DFT results

According to r2SCAN meta-GGA, Ca$_{2}$SnPbAsP (P4mm, No. 99) has a unit cell volume of 163.8 Å³ and a number of atoms in the cell of 6.

According to r2SCAN meta-GGA, AuPdSnBi (P3m1) has a unit cell volume of 91.18 Å³ and a number of atoms in the cell of 4.

According to r²SCAN+U, LiTiF$_{4}$ (I4$_{1}$md, No. 109) has a unit cell volume (Z = 4) of 271.0 Å³ and a volume per atom of 11.29 Å³.

According to GGA-PBE, Ho$_{2}$Co$_{3}$Ga$_{9}$ (Cmcm, No. 63) has a unit cell volume (56 atoms) of 883.7 Å³.

According to GFN1-xTB (tight binding), ordered Sn$_{0.25}$Si$_{0.25}$Ge$_{0.5}$ (P3m1, No. 156) has a unit cell volume (4 atoms) of 103.0 Å³.

According to r2SCAN meta-GGA, BaLu2ZnO5 (Pnma) has a unit cell volume (Z = 4) of 477.4 Å³ and a volume per atom of 13.26 Å³.

According to GGA-PBEsol, AlSc$_{2}$In (Cmcm, No. 63) has a unit cell volume of 323.9 Å³ and a number of formula units Z of 4.

At the DFT-LDA level, Ge$_{2}$Sc$_{2}$Se$_{5}$ (P$\bar{3}$m1, No. 164) shows a unit cell volume (Z = 1) of 197.7 Å³.

According to GGA-PBE, Ni$_{2}$PAsS$_{2}$ (P2$_{1}$, No. 4) has a unit cell volume (Z = 2) of 178.7 Å³.

According to PET-MAD-S 1.6 (machine-learned potential), Cd2HgSeTe2 (P3m1) has a unit cell volume (Z = 1) of 199.6 Å³ and a volume per atom of 33.27 Å³.

According to DFT-LDA, K$_{2}$CdCl$_{4}$ (C2/m, No. 12) (remark: doubtful: it relaxed to a cell whose proportions differ from the given one's by over 8%) has a unit cell volume (14 atoms) of 346.3 Å³ and a volume per atom of 24.74 Å³.

According to r2SCAN meta-GGA, W$_{2}$Pt$_{6}$CuAg$_{3}$ (I4mm, No. 107) has a unit cell volume (Z = 2) of 372.6 Å³.

At the r2SCAN meta-GGA level, TiWCu (P4/nmm) shows a unit cell volume of 87.48 Å³ and a number of formula units Z of 2.

According to LAK, rock-salt thorium nitride (Fm$\bar{3}$m, No. 225) has a unit cell volume of 142.2 Å³, a number of atoms in the cell of 8 and a volume per atom of 17.77 Å³.

At the r2SCAN meta-GGA level, InAl3Sb2As2 (R3m) shows a unit cell volume (hexagonal axes) of 658.2 Å³ and a number of atoms in the cell of 24.

According to GGA-PBEsol, Zr$_{2}$O (Pnnm, No. 58) has a unit cell volume (6 atoms) of 92.60 Å³.